HISS gives Al3Ni2CoHf3 (space group P-62m) a unit cell volume (Z = 1) of 137.3 Å³. PBEsol gives MgNiO2 (space group Pmmm) a unit-cell volume of 35.88 Å³, a number of atoms in the cell of 4 and a volume per atom of 8.971 Å³. Stillinger-Weber (force field) predicts that ZnHg2Cd2S5 (space group R3m) has a unit cell volume (hexagonal axes) of 715.0 Å³ and a number of atoms in the cell of 30. HSE06 predicts that AlZr2 (space group Cmcm) has a volume of the unit cell of 248.5 Å³, a number of formula units Z of 4 and a volume per atom of 20.71 Å³.